{"formula": "Ba3Pd2Bi7", "sg": "Cmmm", "xc": "r²SCAN+rVV10", "calculated band gap in the presence of spin-orbit coupling [eV]": 0.00}
{"formula": "RhPd3As8", "sg": "R-3", "xc": "r²SCAN", "average volume per atom [Å³/atom]": 18.1}